Task: estimate the hybrid DFT (HSE06) result for Cu2(SeH)Se (C2/m).
Answer: calculated band gap 0.00 eV

Task: estimate the r2SCANh result for LiAlH4 (Cmmm).
Answer: calculated band gap 3.72 eV

Task: estimate the r2SCAN+rVV10 result for MgInBr3 (P63/mmc).
Answer: calculated band gap 3.61 eV

In the lab, Mg3Al2Si3O12 (Ia-3d) shows a band gap of 8.7 eV (pyrope, 300 K, normal-incidence specular reflectance).
Task: estimate the r2SCANh result for Mg3Al2Si3O12 (Ia-3d).
Answer: calculated band gap 7.03 eV

Task: estimate the DFT (r2SCAN) result for Zr3TiC2Sb2 (P3m1).
Answer: calculated band gap 0.00 eV

Q: What does GW (G₀W₀@r2SCAN) give for CdBeSSe (P-4m2)?
A: The calculated band gap is 3.01 eV.

Q: What does SCAN give for La2C2N4ClF (Pm)?
A: The calculated band gap is 3.68 eV.

Task: estimate the hybrid DFT (HSE06) result for Cd2TaN3 (Cmc21).
Answer: calculated band gap 2.23 eV